At the DFT (LDA) level, yttrium gallium germanide (YGaGe2) (space group P4/mmm, tetragonal) shows a lowest zone-centre optic mode frequency (negative when imaginary) of 34.42 cm^-1.
At the DFT-r2SCAN level, barium mercury germanide (Ba2HgGe) (space group Fm-3m, cubic) (on the lattice of Sr2HgGe) shows a lowest zone-centre optic mode frequency (negative when imaginary) of 69.20 cm^-1.
According to r²SCAN+rVV10, hexagonal praseodymium(0001) deposited on tetragonal Zr3Te(101) has a work per unit area to separate the interface into two free surfaces of 1.99 J/m², a minimum atom–atom distance between film and substrate of 2.97 Å and a contact potential difference Φ(Pr) − Φ(Zr3Te) of -0.0403 eV.
According to DFT-r2SCAN, scandium aluminum germanide (ScAl2Ge) (space group I4/mmm, tetragonal) has an unscreened free-electron (Drude) plasma energy of 5.70 eV, a minimum unscreened ħω_p over polarizations of 5.48 eV, a lowest-energy plasmon of 16.10 eV, a solar absorptivity of the opaque material of 36 %, a fraction of daylight transmitted by a 10-nm-thick film of 12 % and a width of the hyperbolic region of 0.00 eV.
At the r²SCAN+rVV10 level, Ga2Br2Cl (space group P-1, triclinic) shows a ΔE_hull of 18 meV per atom, a cohesive energy Ec of 2.94 eV atom⁻¹ and a mass density of 4.01 g/cm3.
At the DFT-r2SCAN level, LaIr6Ge3Si (space group P-6m2, hexagonal) shows a Ge quadrupolar coupling constant CQ (absolute value) of 31.7 MHz, a highest-frequency Ge NQR line of 5.11 MHz and a Si-site field-gradient asymmetry parameter of 0.00.
At the DFT-r2SCAN level, intermetallic Sr3Ag2Sn (space group Cmmm, orthorhombic) shows a small-sphere absorption in water over the 400–700 nm range of 31 μm²/μm³ and a small-sphere absorption in water over the 700–1350 nm range of 7.6 μm²/μm³.
At the DFT-r2SCAN level, the (111) face of hafnium silicide (Hf5Si4) (space group P41212, tetragonal) shows an E_surf of 2.2 J/m².
According to PBE0, Ba2LaCu2NbO8 (space group I4/mcm, tetragonal) has a calculated lowest direct bandgap of 3.79 eV, a calculated Eg (with SOC) of 3.18 eV, a mass density of 6.68 g/cm3 and a decomposition energy ΔEd (compound minus competing phases) of -12 meV per atom.
At the DFT-r2SCAN level, silver cadmium phosphide (Ag2Cd3P10) (space group R3m, rhombohedral) shows a ΔE_hull of 0.0 meV per atom, a cohesive energy Ec of 3.01 eV atom⁻¹ and a mass density of 4.60 g/cm3.
According to DFT-r2SCAN, titanium vanadium germanide (Ti4VGe3) (space group P-31m, trigonal) has a mean formation energy of a set of vacancies of 2.33 eV.
At the r²SCAN+rVV10 level, PaOSCl (space group R3m, rhombohedral) shows a calculated direct gap Eg,dir with spin-orbit coupling included of 1.83 eV.